Calculated properties

compound & space group & method & result \\
\hline
FrTi3F9 & C2/m & HSE & largest unsigned sphere-projected magnetic moment among titanium sites 1.00 μB \\
Ag6BiF12 & P-1 & HSE & largest unsigned sphere-projected magnetic moment among silver sites 0.59 μB; largest unsigned sphere-projected magnetic moment among fluorine sites 0.14 μB \\
Cu6 O8 Sn1 & Fm$\bar{3}$m, #225 & HSE & largest unsigned sphere-projected magnetic moment among copper sites 0.69 μB \\
ScV2O4 & I41/amd & HSE & largest unsigned sphere-projected magnetic moment among vanadium sites 1.85 μB \\